DFT results

| Crystal | Space group | Theory | Remark | Result |
|---|---|---|---|---|
| strontium magnesium silicide SrMg4Si2 | #136 | r2SCAN meta-GGA | - | elastic constant (C11) 95.3 GPa; elastic constant (C12) 27.2 GPa; elastic constant (C13) 24.3 GPa; elastic constant (C33) 117 GPa; elastic constant (C44) 37.6 GPa; elastic constant (C66) 28.3 GPa |
| iron silicide Fe4Si | #87 | r2SCAN meta-GGA | elastically unstable | elastic constant (C11) 226 GPa; elastic constant (C12) 181 GPa; elastic constant (C13) 141 GPa; elastic constant (C33) 247 GPa; elastic constant (C44) 63.7 GPa; elastic constant (C66) 83.5 GPa |
| BaCaAu3 | Cmcm | r2SCAN meta-GGA | - | elastic constant (C44) 20.1 GPa; elastic constant (C55) 26.4 GPa; elastic constant (C66) 17.0 GPa |
| intermetallic ScMg2Rh3 | #164 | r2SCAN meta-GGA | - | elastic constant (C11) 226 GPa; elastic constant (C12) 94.4 GPa; elastic constant (C13) 88.3 GPa; elastic constant (C33) 232 GPa; elastic constant (C44) 62.6 GPa; elastic constant (C14) 4.5 GPa |
| intermetallic PtCuIn4 | #123 | r2SCAN meta-GGA | - | elastic constant (C11) 128 GPa; elastic constant (C12) 59.1 GPa; elastic constant (C13) 67.5 GPa; elastic constant (C33) 132 GPa; elastic constant (C44) 36.3 GPa; elastic constant (C66) 33.4 GPa |
| intermetallic NiPt6Al2 | #69 | r2SCAN meta-GGA | - | elastic constant (C11) 313 GPa; elastic constant (C12) 190 GPa; elastic constant (C13) 206 GPa; elastic constant (C22) 306 GPa; elastic constant (C23) 186 GPa; elastic constant (C33) 312 GPa |
| Ni4Zn3 | R-3 | r2SCAN meta-GGA | elastically unstable | elastic constant (C15) 60.0 GPa |
| CaScO(BO3) | Pnma | r2SCAN meta-GGA | - | elastic constant (C11) 255 GPa; elastic constant (C12) 90.8 GPa; elastic constant (C13) 80.8 GPa; elastic constant (C22) 194 GPa; elastic constant (C23) 68.2 GPa; elastic constant (C33) 184 GPa |
| AgSnO(PO4) | C2/c | r2SCAN meta-GGA | - | elastic constant (C46) 11.0 GPa |
| lanthanum chromium boride LaCrB4 | #55 | r2SCAN meta-GGA | - | elastic constant (C44) 191 GPa; elastic constant (C55) 190 GPa; elastic constant (C66) 130 GPa |
| intermetallic Ba5SnBi2 | #62 | r2SCAN+rVV10 | - | elastic constant (C44) 19.0 GPa; elastic constant (C55) 12.6 GPa; elastic constant (C66) 17.9 GPa |
| Ba6AsS4 | #63 | r2SCAN+rVV10 | - | elastic constant (C11) 70.5 GPa; elastic constant (C12) 28.0 GPa; elastic constant (C13) 20.3 GPa; elastic constant (C22) 56.3 GPa; elastic constant (C23) 25.2 GPa; elastic constant (C33) 57.9 GPa |
| Ti2Mn2CoIrGe2 | #115 | r2SCAN meta-GGA | - | elastic constant (C11) 398 GPa; elastic constant (C12) 138 GPa; elastic constant (C13) 150 GPa; elastic constant (C33) 395 GPa; elastic constant (C44) 129 GPa; elastic constant (C66) 122 GPa |
| intermetallic Ti3Mo2 | #139 | r2SCAN meta-GGA | elastically unstable | elastic constant (C11) 221 GPa; elastic constant (C12) 116 GPa; elastic constant (C13) 124 GPa; elastic constant (C33) 179 GPa; elastic constant (C44) -10.8 GPa; elastic constant (C66) 28.2 GPa |
| Ti2CSe | #194 | r2SCAN meta-GGA | - | elastic constant (C11) 321 GPa; elastic constant (C12) 95.0 GPa; elastic constant (C13) 94.5 GPa; elastic constant (C33) 339 GPa; elastic constant (C44) 141 GPa |
| Ba2Sr3In6 | P-6m2 | r2SCAN meta-GGA | - | elastic constant (C11) 52.6 GPa; elastic constant (C12) 20.1 GPa; elastic constant (C13) 16.8 GPa; elastic constant (C33) 60.4 GPa; elastic constant (C44) 12.2 GPa |
| nickel germanide Ni7Ge8 | #10 | r2SCAN meta-GGA | - | elastic constant (C44) 75.0 GPa; elastic constant (C55) 57.8 GPa; elastic constant (C66) 77.1 GPa; elastic constant (C15) 11.9 GPa; elastic constant (C25) -8.1 GPa; elastic constant (C35) 25.1 GPa |
| intermetallic Ca4PdCu3 | #25 | r2SCAN meta-GGA | - | elastic constant (C11) 61.8 GPa; elastic constant (C12) 33.8 GPa; elastic constant (C13) 28.9 GPa; elastic constant (C22) 72.1 GPa; elastic constant (C23) 33.0 GPa; elastic constant (C33) 63.4 GPa |
| Ag3Sc(AsO4)2 | C2/m | r2SCAN meta-GGA | - | elastic constant (C46) 13.1 GPa |
| Cu2C3S3 | #2 | r2SCAN meta-GGA | - | elastic constant (C11) 53.1 GPa; elastic constant (C12) 41.8 GPa; elastic constant (C13) 35.8 GPa; elastic constant (C22) 177 GPa; elastic constant (C23) 58.3 GPa; elastic constant (C33) 192 GPa |
| intermetallic MgPd6Cu | #123 | r2SCAN meta-GGA | - | elastic constant (C11) 189 GPa; elastic constant (C12) 145 GPa; elastic constant (C13) 144 GPa; elastic constant (C33) 192 GPa; elastic constant (C44) 67.3 GPa; elastic constant (C66) 66.1 GPa |
| nickel tin boride Ni21SnB20 | #221 | r2SCAN meta-GGA | - | elastic constant (C11) 369 GPa; elastic constant (C12) 131 GPa; elastic constant (C44) 87.3 GPa |
| yttrium scandium gallium carbide Y2ScGaC | #123 | r2SCAN meta-GGA | - | elastic constant (C11) 207 GPa; elastic constant (C12) 24.0 GPa; elastic constant (C13) 38.3 GPa; elastic constant (C33) 202 GPa; elastic constant (C44) 74.2 GPa; elastic constant (C66) 62.2 GPa |
| antiperovskite Nd3InN | Pm-3m | r2SCAN meta-GGA | - | elastic constant (C11) 166 GPa; elastic constant (C12) 38.5 GPa; elastic constant (C44) 52.7 GPa |